Computed values

formula  space group  functional  remark  result
monoclinic USb2O6  C2/m, no. 12  r2SCAN + SOC  The undoped crystal's own electrons and holes change the coefficient by 10 μV/K or more up to 10¹⁸ per cm³ at 900 K, and the second set's often at heavier doping and lower temperature too. Those values hang on the gap, and on giving electrons and holes the same relaxation time. r2SCAN usually makes a gap too narrow. HSE06 gives these bands a gap of 2.43 eV  undoped Seebeck coefficient (best conducting, 900 K) 711 μV/K; undoped Seebeck coefficient (second, 900 K) 664 μV/K; undoped Seebeck coefficient (third, 900 K) 724 μV/K
rhombohedral HgCdTeSe  R3m, no. 160  r2SCAN + SOC  The undoped crystal's own electrons and holes change the coefficient by 10 μV/K or more up to 10¹⁹ per cm³ at 300 K, up to 10¹⁹ at 600 K and up to 10²⁰ at 900 K, and the second set's often at heavier doping and lower temperature too. Those values, of which some even have their sign reversed, hang on the overlap, and on giving electrons and holes the same relaxation time. r2SCAN can close a real gap. HSE06 gives these bands a gap of 0.10 eV  undoped Seebeck coefficient (a, 300 K) -11 μV/K; undoped Seebeck coefficient (a, 600 K) -11 μV/K; undoped Seebeck coefficient (a, 900 K) -14 μV/K; undoped Seebeck coefficient (c, 300 K) -55 μV/K; undoped Seebeck coefficient (c, 600 K) -110 μV/K; undoped Seebeck coefficient (c, 900 K) -127 μV/K
TiAsTe  Immm  r2SCAN + SOC  The undoped crystal's own electrons and holes change the coefficient by 10 μV/K or more up to 10²¹ per cm³ at 300 K, up to 10²¹ at 600 K and up to 10²¹ at 900 K, and the second set's often at heavier doping and lower temperature too. Those values, of which some even have their sign reversed, hang on the overlap, and on giving electrons and holes the same relaxation time. r2SCAN can close a real gap. HSE06 gives these bands no gap  undoped Seebeck coefficient (c, 300 K) 22 μV/K; undoped Seebeck coefficient (c, 600 K) 28 μV/K; undoped Seebeck coefficient (c, 900 K) 28 μV/K
delafossite AgInO2  R-3m, no. 166  HSE06 + SOC  -  undoped Seebeck coefficient (a, 900 K) -382 μV/K; undoped Seebeck coefficient (c, 900 K) -651 μV/K
monoclinic AgSnAsTe3  P2_1/m, no. 11  r2SCAN + SOC  The undoped crystal's own electrons and holes change the coefficient by 10 μV/K or more up to 10¹⁹ per cm³ at 600 K and up to 10²⁰ at 900 K, and the second set's often at heavier doping and lower temperature too. Those values, of which some even have their sign reversed, hang on the gap, and on giving electrons and holes the same relaxation time. r2SCAN usually makes a gap too narrow. HSE06 gives these bands a gap of 0.54 eV  undoped Seebeck coefficient (300 K) -70 μV/K; undoped Seebeck coefficient (600 K) -102 μV/K; undoped Seebeck coefficient (900 K) -106 μV/K
Bi2O2(SO3)  P1  r2SCAN + SOC  -  undoped Seebeck coefficient (900 K) -45 μV/K
HgCd2Te3  Cc  HSE06 + SOC  -  undoped Seebeck coefficient (best conducting, 600 K) -441 μV/K; undoped Seebeck coefficient (best conducting, 900 K) -287 μV/K; undoped Seebeck coefficient (second, 600 K) -438 μV/K; undoped Seebeck coefficient (second, 900 K) -284 μV/K; undoped Seebeck coefficient (third, 600 K) -436 μV/K; undoped Seebeck coefficient (third, 900 K) -283 μV/K
monoclinic Cu2ZnSiSe3S  Cm, no. 8  r2SCAN + SOC  The undoped crystal's own electrons and holes change the coefficient by 10 μV/K or more up to 10¹⁸ per cm³ at 900 K, and the second set's often at heavier doping and lower temperature too. Those values hang on the gap, and on giving electrons and holes the same relaxation time. r2SCAN usually makes a gap too narrow. HSE06 gives these bands a gap of 1.75 eV  undoped Seebeck coefficient (600 K) -564 μV/K; undoped Seebeck coefficient (900 K) -386 μV/K